DFT results

| Crystal | Symmetry | Case | Theory | Remark | Result |
|---|---|---|---|---|---|
| amorphous InGaZnO4 | - | Pb on Ga's site, mean over sites, Fermi level at the valence band's top, against fcc Pb and α-Ga | r2SCAN meta-GGA | the same calculation in HSE06 failed its lab check; a learned potential made the glass | defect formation enthalpy in charge state +1 2.39 eV; defect formation enthalpy in charge state 0 3.61 eV; defect formation enthalpy in charge state -1 4.53 eV |
| rock-salt MnO | Fm-3m | (210) surface, ending in MnO over MnO, from the bulk band edges | r2SCAN+U | - | surface EA 2.29 eV |
| Cs₃La₂PuSe₆ | C2/m | - | r2SCAN+rVV10 | - | effective mass of electrons 27.00 m_0 |
| Ba(BF₄)F | Pmn2₁ | - | r2SCAN meta-GGA | - | D_calc 4.25 g/cm³; energy above the lowest-energy combination of other phases -5 meV/atom; E_coh per atom 5.46 eV per atom |
| Mg₃Rh₂In | Cmmm | - | r2SCAN meta-GGA | - | interband ε2 at 0.5 eV 53; interband ε2 at 0.75 eV 37; interband ε2 at 1 eV 28; interband ε2 at 1.25 eV 23; interband ε2 at 1.5 eV 17; interband ε2 at 2 eV 13 |
| Sr₂Pb₂DyCu₃O₈ | P4/mmm | - | r2SCAN meta-GGA | - | ΔEf -1.93 eV per atom |
| weberite-type Na₂Te₂O₇ | - | free carriers (electrons) | HSE06 + spin-orbit coupling | - | maximum power factor divided by relaxation time at 300 K 2.8 ×10¹⁰ W/(m K² s); maximum power factor divided by relaxation time at 600 K 7.6 ×10¹⁰ W/(m K² s); maximum power factor divided by relaxation time at 900 K 14 ×10¹⁰ W/(m K² s) |
| telluronevskite (Bi3TeSe2) | P-3m1 | - | r2SCAN+rVV10 | - | C_abs/V of a small sphere in water (400–700 nm) 7.0 μm²/μm³; C_abs/V of a small sphere in water (700–1350 nm) 2.3 μm²/μm³ |
| Mg₃Sn(CO₃)₄ | R32 | free carriers (electrons) | r2SCAN + spin-orbit coupling | - | Seebeck coefficient α for a doping density of 1e+18/cm³ at 300 K -617 μV/K; Seebeck coefficient α for a doping density of 1e+19/cm³ at 300 K -419 μV/K; Seebeck coefficient α for a doping density of 1e+20/cm³ at 300 K -228 μV/K; Seebeck coefficient α for a doping density of 1e+21/cm³ at 300 K -81 μV/K |
| RbScTe2 | P63/mmc | -0.8% biaxial strain in the (0001) plane | r2SCAN meta-GGA | - | atomic volume 33.9 A^3/atom |
| TlInPuCl₆ | Pc | - | r2SCAN+U | - | calculated band-gap energy 1.05 eV |
| orthorhombic MgGeN₂ | - | Ge 3d, reference: germanium, in space group 227 | r2SCAN meta-GGA | - | core-level binding energy referenced to the VBM 28.44 eV; core-level shift (CLS) -0.92 eV; initial-state CLS -1.69 eV; final-state relaxation component of ΔBE 0.77 eV |